DFT results

Task: estimate the AM05 result for CePd2In (Fm-3m).
Answer: volume of the conventional unit cell (Z = 4) 314.1 Å³ and volume per atom 19.63 Å³

Q: What does PET-OMAD-S (machine-learned potential) give for BaSiN2 (Cmce)?
A: The volume of the conventional unit cell (Z = 8) is 480.7 Å³.

Q: What does HSEsol give for Zn8S3Se5 (R3m)?
A: The volume of the conventional unit cell (hexagonal axes, 48 atoms) is 1016 Å³ and the volume per atom is 21.17 Å³.

Q: What does HSE06 give for HfLi2CaSrSe5 (Cm)?
A: The volume of the conventional unit cell is 471.1 Å³, the number of atoms in the cell is 20 and the volume per atom is 23.55 Å³.

Task: estimate the GGA-PBEsol result for NbZrPb2O6 (Fm-3m).
Answer: volume of the conventional unit cell 547.7 Å³, number of atoms in the cell 40 and volume per atom 13.69 Å³

Task: estimate the GGA-PBEsol result for SrLaGaO4 (I4mm).
Answer: volume of the conventional unit cell (Z = 2) 183.8 Å³ and volume per atom 13.13 Å³

Task: estimate the GGA-PBEsol result for Al7InN2P6 (Pmm2).
Answer: volume of the conventional unit cell 287.7 Å³, number of formula units Z 1 and volume per atom 17.98 Å³

Task: estimate the r2SCAN+rVV10 result for IrMn3Te8 (R-3m).
Answer: volume of the conventional unit cell (hexagonal axes, 36 atoms) 960.8 Å³

Q: What does r2SCAN+U+rVV10 give for NiCoO4H2 (P1)?
A: The volume of the conventional unit cell (8 atoms) is 62.80 Å³.

Task: estimate the r2SCAN+D3(BJ) result for C10H12As2O8S2 (P-1).
Answer: volume of the conventional unit cell 355.4 Å³ and number of atoms in the cell 34

Task: estimate the HSE06 result for Cs2SiCl5Br (I4mm).
Answer: volume of the conventional unit cell 581.3 Å³, number of formula units Z 2 and volume per atom 32.30 Å³

Q: What does r²SCAN give for In3NP2 (P3m1)?
A: The volume of the conventional unit cell is 133.1 Å³, the number of formula units Z is 1 and the volume per atom is 22.18 Å³.

Q: What does GGA-PBEsol give for Sr2TiO4 (strontium orthotitanate) (Pbam)?
A: The volume of the conventional unit cell (Z = 2) is 189.3 Å³ and the volume per atom is 13.52 Å³.

Task: estimate the r²SCAN result for Ga2InTh2 (P4/mbm).
Answer: volume of the conventional unit cell (10 atoms) 248.5 Å³ and volume per atom 24.85 Å³

Task: estimate the r²SCAN result for AlNdBa2O5 (P21).
Answer: volume of the conventional unit cell 302.2 Å³ and number of atoms in the cell 18

Q: What does r2SCAN+rVV10 give for orthorhombic germanium monosulfide (Pnma)?
A: The volume of the conventional unit cell is 168.6 Å³ and the number of atoms in the cell is 8.

Task: estimate the GGA-PBE result for ZnO (zinc(II) oxide) (P42/mnm).
Answer: volume of the conventional unit cell (Z = 4) 103.9 Å³

Q: What does HSE06 give for In2Au2MgSr (P-3m1)?
A: The volume of the conventional unit cell is 146.7 Å³ and the number of atoms in the cell is 6.

Q: What does r²SCAN give for Ga3Zr5H (P63/mcm)?
A: The volume of the conventional unit cell is 323.5 Å³, the number of formula units Z is 2 and the volume per atom is 17.97 Å³.

Task: estimate the LDA result for GaAs (P42/mnm).
Answer: volume of the conventional unit cell 188.6 Å³ and number of formula units Z 4

Q: What does r2SCAN+rVV10+SOC give for ThK2Br6 (P-31m)?
A: The volume of the conventional unit cell is 354.0 Å³, the number of formula units Z is 1 and the volume per atom is 39.33 Å³.

Task: estimate the r²SCAN result for SnWS4 (Imma).
Answer: volume of the conventional unit cell 549.4 Å³, number of formula units Z 4 and volume per atom 22.89 Å³

Task: estimate the GGA-PBE result for Pb3HfTi2O9 (Cmmm).
Answer: volume of the conventional unit cell 394.9 Å³ and number of atoms in the cell 30

Task: estimate the GGA-PBEsol result for Fe2Ga (I4/mcm).
Answer: volume of the conventional unit cell 149.7 Å³ and number of atoms in the cell 12

Q: What does r²SCAN give for AlGa5P4As2 (Pmm2)?
A: The volume of the conventional unit cell is 253.2 Å³ and the number of atoms in the cell is 12.

Task: estimate the rev-vdW-DF2 result for SbO2 (Pna21).
Answer: volume of the conventional unit cell 318.5 Å³ and number of atoms in the cell 24

Task: estimate the MACE-MPA-0 (machine-learned potential) result for Ag2TaNbO6 (R3).
Answer: volume of the conventional unit cell (hexagonal axes) 380.4 Å³ and number of atoms in the cell 30

Task: estimate the MACE-MPA-0 (machine-learned potential) result for spinel cadmium aluminate (Fd-3m).
Answer: volume of the conventional unit cell (56 atoms) 604.4 Å³

Q: What does rev-vdW-DF2 give for ZnSnS2 (R-3m)?
A: The volume of the conventional unit cell (hexagonal axes) is 598.1 Å³, the number of atoms in the cell is 24 and the volume per atom is 24.92 Å³.

Task: estimate the GGA-PBEsol result for PbCo2La2Ge3Si2 (C2).
Answer: volume of the conventional unit cell 374.4 Å³ and number of atoms in the cell 20

Task: estimate the r²SCAN result for Bi2AuNpO8 (P-1).
Answer: volume of the conventional unit cell (Z = 1) 178.7 Å³

Task: estimate the r²SCAN result for LiMgAl3H12 (lithium magnesium alanate) (P21/c).
Answer: volume of the conventional unit cell (Z = 4) 833.7 Å³